According to r2SCAN+D3(BJ), C7H6ClNO2 (P-1) has a volume of the conventional unit cell of 346.7 Å³ and a number of formula units Z of 2.

At the r2SCAN+D3(BJ)-ATM level, In₃GaAl₂N₆ (P3m1) shows a unit-cell volume of 156.2 Å³ and a number of atoms in the cell of 12.

According to DFT-r2SCAN, Sr₂ZnAl (P2₁/m) has a volume of the unit cell of 259.3 Å³ and a number of atoms in the cell of 8.

At the DFT-r2SCAN level, Ta₃C₂ (Cmcm) shows a cell volume (Z = 4) of 249.0 Å³.

At the r2SCAN50 level, cubic CaGeO₃ perovskite (Pm3̄m) shows a volume of the conventional unit cell of 49.90 Å³ and a number of formula units Z of 1.

According to SG4, Zr₄SnC₂As (P6̄m2) has a unit cell volume of 134.4 Å³ and a number of formula units Z of 1.

According to DFT-r2SCAN, La₃Sc₂Ga₃O₁₂ garnet has a unit cell volume (Z = 8) of 2126 Å³.

At the PET-MAD-S 1.6 (machine-learned potential) level, TaRh₂Zn (P4/mmm) shows a unit cell volume of 58.37 Å³, a number of atoms in the cell of 4 and a volume per atom of 14.59 Å³.

At the DFT-r2SCAN level, NbPt (Pmmm) shows a unit-cell volume (12 atoms) of 198.4 Å³.

At the DFT-r2SCAN level, X2-Lu₂SiO₅ (C2/c) shows a unit cell volume of 819.2 Å³, a number of atoms in the cell of 64 and a volume per atom of 12.80 Å³.

According to DFT-r2SCAN, CsPb₅F₁₁ (Cm) has a cell volume V (Z = 2) of 661.0 Å³.

According to DFT (LDA), RuCu₃ (P4/mmm) has a unit-cell volume (Z = 1) of 46.55 Å³.

According to rVV10, MnSnSe4 (P-1) (remark: doubtful: it relaxed to a cell whose proportions differ from the given one's by over 8%) has a unit cell volume (Z = 1) of 143.8 Å³.

At the PET-OMAD-S (machine-learned potential) level, inverse perovskite Sc₃InN shows a volume of the unit cell (Z = 1) of 86.04 Å³ and a volume per atom of 17.21 Å³.

At the DFT-r2SCAN level, Cd₂SiS₄ (P4̄2m) shows a cell volume V of 168.2 Å³ and a number of atoms in the cell of 7.

According to PET-OMAD-S (machine-learned potential), Cs2PtCl2Br2 (Pmm2) has a conventional cell volume (Z = 1) of 266.2 Å³.

At the DFT-PBE level, Ta₂WRu (P4/mmm) shows a unit cell volume of 65.88 Å³ and a number of formula units Z of 1.

At the SevenNet-l3i5 (machine-learned potential) level, BaCu3Ru4O12 (Im-3) shows a volume of the unit cell (40 atoms) of 433.0 Å³.

According to DFT-HSE06, Y3PSb2 (I4/mmm) has a conventional cell volume (Z = 2) of 328.4 Å³ and a volume per atom of 27.37 Å³.

According to DFT (LDA), Hf₄IrRh₃As₄ (P4̄3m) has a volume of the unit cell of 214.6 Å³ and a number of formula units Z of 1.

According to r2SCAN+rVV10, K₂ScNpS₄ (P2/m) has a conventional cell volume (Z = 1) of 198.9 Å³.

At the CHGNet 0.3.0 (machine-learned potential) level, Ba₂TiRuO₆ (P4/mmm) shows a conventional cell volume (Z = 1) of 132.4 Å³ and a volume per atom of 13.24 Å³.

At the DFT-r2SCAN level, Sr₂BiTaO₆ (Pmm2) shows a unit cell volume of 168.3 Å³ and a number of formula units Z of 1.

According to HISS, Ga3AlSb3As (Pm) has a cell volume V of 215.7 Å³ and a number of formula units Z of 1.

According to DFT-PBEsol, B1 MgS has a unit cell volume (8 atoms) of 139.2 Å³.

According to DFT-r2SCAN, Ru₂P (Fm3̄m) has a volume of the conventional unit cell (Z = 4) of 168.3 Å³.

At the AM05 level, CsSmGeSe₄ (P2₁2₁2₁) shows a unit cell volume (28 atoms) of 894.0 Å³ and a volume per atom of 31.93 Å³.

According to r2SCAN+U, Ti₂VO₆ (Pnnm) has a cell volume of 194.9 Å³ and a number of formula units Z of 2.

At the BEEF-vdW level, Nb₅Cd (Cmmm) shows a unit cell volume of 222.8 Å³ and a number of atoms in the cell of 12.

According to rev-vdW-DF2, La2Pd6Sn (P-3m1) has a unit-cell volume of 183.3 Å³, a number of atoms in the cell of 9 and a volume per atom of 20.37 Å³.

According to r2SCAN+rVV10, RbCu₂Si (Cmmm) has a unit cell volume (Z = 2) of 184.4 Å³ and a volume per atom of 23.05 Å³.

At the DFT-HSE06 level, La₂Ba₂S₃OCl₂ (Pm) shows a cell volume of 336.4 Å³ and a number of atoms in the cell of 10.